First-principles data

Calculations on FeHf5Rh4 [#123] with r2SCAN meta-GGA yield a nearest neighbours (Hf–Fe) of 2.76 Å and a nearest neighbours (Hf–Rh) of 2.77 Å. With r2SCAN with HSE06 band edges, we obtain for a promethium atom occupying a copper lattice site in Cu2S2SeSi [#44] (remark: further charges may be stable; 4f levels left out) a transition level above valence band (+2/0) of 1.06 eV and a transition level below conduction band (+2/0) of 0.20 eV. With r2SCAN meta-GGA, we obtain for ZrCu2Al4 [P21/m] a states at the Fermi level per eV per atom of its element (Zr 4d) of 0.46, a states at the Fermi level per eV per atom of its element (Cu 3d) of 0.038 and a states at the Fermi level per eV per atom of its element (Al 3p) of 0.11. With HSE06+SOC, we obtain for holes in HfTi2Pd4As4 [Pm] a Seebeck coefficient at 600 K (doping 1e+18 per cm³) of 4 μV/K, a Seebeck coefficient at 600 K (doping 1e+19 per cm³) of 4 μV/K, a Seebeck coefficient at 600 K (doping 1e+20 per cm³) of 9 μV/K and a Seebeck coefficient at 600 K (doping 1e+21 per cm³) of 44 μV/K. With r2SCAN shifted to the HSE06 gap, we obtain for AgCuF6Zn [#163] a calculated onset above band gap of 0.00 eV and an onset of direct absorption at 10 per μm of 1.33 eV. With r2SCAN shifted to the HSE06 gap, we obtain for CaCoN [#131] a calculated onset above band gap of 0.01 eV, an onset of direct absorption at 10 per μm of 1.03 eV, a direct absorption at 589 nm of 22 per μm and an efficiency of an ideal solar cell 0.5 μm thick by direct absorption of 24.3 %. Calculations on F6LiNaTc [#163] with r2SCAN meta-GGA yield a field gradient Vzz (F) of 10.3 ×10²¹ V/m² and a field gradient's asymmetry (F) of 0.24. Calculations on n-type conduction in Co4CuGaS8 [#216] with r2SCAN+SOC (remark: The undoped crystal's own electrons and holes change the coefficient by 10 μV/K or more up to 10¹⁸ per cm³ at 600 K and up to 10¹⁹ at 900 K, and the second set's often at heavier doping and lower temperature too. Those values hang on the gap, and on giving electrons and holes the same relaxation time. r2SCAN usually makes a gap too narrow. HSE06 gives these bands a gap of 1.56 eV) yield a Seebeck coefficient at 900 K (doping 1e+18 per cm³) of -411 μV/K, a Seebeck coefficient at 900 K (doping 1e+19 per cm³) of -501 μV/K, a Seebeck coefficient at 900 K (doping 1e+20 per cm³) of -404 μV/K and a Seebeck coefficient at 900 K (doping 1e+21 per cm³) of -212 μV/K. Calculations on a MgSe4TeZn4(010) slab [#8] (6.1 Å thin film) with HSE06 hybrid DFT yield a surface ionization energy of 6.2 eV. Calculations on B2Co2Pr [#139] with r2SCAN meta-GGA (remark: metallic, and in good metals electrons carry most of the heat) yield an electronic thermal conductivity by Wiedemann Franz at 300 K of 40 W/(m K), a bulk over shear modulus of 1.55, a longitudinal sound speed of 6.18 km/s, a transverse sound speed of 3.64 km/s, a mean sound speed of 4.03 km/s, a Debye temperature of 513 K and a minimum lattice thermal conductivity of 1.4 W/(m K). Calculations on GeRb2S3 [#12] (calculated at 300 K) with r2SCAN+rVV10 yield a frequency below which heat is carried (50%) of 33 cm-1 and a frequency below which heat is carried (90%) of 84 cm-1. Calculations on the (103) surface of YNi2Ge2 [I4/mmm] (ending in Ni over Ge) with r2SCAN meta-GGA yield a surface energy of 1.2 J/m2. Calculations on VZr [#129] with r2SCAN+SOC yield a magnetic anisotropy constant of -0.84 MJ/m³ and a magnetic anisotropy energy of -0.20 meV per magnetic atom. With HSE06 hybrid DFT, we obtain for the (010) surface of HgZn3Te4 [Cm] (6.5 Å film) a calculated band gap of 2.2 eV. Calculations on C6Cs2KMnN6 [#14] with r2SCAN meta-GGA yield a bulk over shear modulus of 3.05, a longitudinal sound speed of 3.08 km/s, a transverse sound speed of 1.47 km/s, a mean sound speed of 1.65 km/s, a Debye temperature of 175 K and a minimum lattice thermal conductivity of 0.42 W/(m K). With r2SCAN meta-GGA, we obtain for BiCa2LuO6 [#14] a nearest neighbours (Bi–O) of 2.10 Å, a nearest neighbours (Lu–O) of 2.18 Å and a nearest neighbours (Ca–O) of 2.33 Å.